We ran r²SCAN+rVV10 on CdPaCl₆ (R3̄, #148) and found that its μ0M is 0.054 T.
When Na₂AlCrF₈ (Cmmm, #65) is calculated with r²SCAN+U, the μ0M is 0.24 T.
In the lab, Cu2MnIn (Fm-3m) shows a saturation magnetisation of 0.77 T (low temperature, T to 0 K). When Cu₂MnIn (Fm3̄m, #225) is calculated with r2SCAN meta-GGA, the μ0M is 0.80 T and the P(EF) is -23 %.
When Sr₂LaMg (P4mm, #99) is calculated with r2SCAN meta-GGA, the μ0M is 0.087 T and the P(EF) is 44 %.
We ran r²SCAN+U on KLiNpBr₅ (C2/c, #15) and found that its μ0M is 0.16 T.
We ran r2SCAN meta-GGA on Sc₃GaAl (Cmcm, #63) and found that its μ0M is 0.16 T and its P(EF) is -4 %.
We ran r2SCAN meta-GGA on ThCo₂Ge₂ (I4/mmm, #139) and found that its μ0M is 0.25 T and its P(EF) is -7 %.
When KLaPaS₄ (Imma, #74) is calculated with r²SCAN+rVV10, the μ0M is 0.053 T.
When LaRh₂Cu₄ (I4/mmm, #139) is calculated with r2SCAN meta-GGA, the μ0M is 0.14 T and the P(EF) is -21 %.
We ran r²SCAN+rVV10 on Ca₆P₃O (Cmc2₁, #36) and found that its μ0M is 0.035 T and its P(EF) is 28 %.
When CuPd₂O₅ (C2/c, #15) is calculated with r²SCAN+U, the μ0M is 0.14 T.
When Rb₃Pu₂Br₈ (C2/m, #12) is calculated with r²SCAN+U, the μ0M is 0.22 T and the P(EF) is 100 %.
When Na₂AgPdBr₆ (P1, #1) is calculated with r²SCAN+rVV10, the μ0M is 0.044 T and the P(EF) is 94 %.
We ran r2SCAN meta-GGA on TaNi₄Pd (F4̄3m, #216) and found that its μ0M is 0.11 T and its P(EF) is -11 %.
We ran r2SCAN meta-GGA on Ti₅Sn₄ (P6₃/mcm, #193) and found that its μ0M is 0.058 T and its P(EF) is -15 %.
When Sc6MgAl2 (P42/mnm) is calculated with r2SCAN meta-GGA, the μ0M is 0.16 T and the P(EF) is 20 %.